Calculated properties

CuFeO(PO<sub>4</sub>) [Pnma] by r2SCAN+U and HSE06 -> static dielectric constant ε<sub>0</sub> 11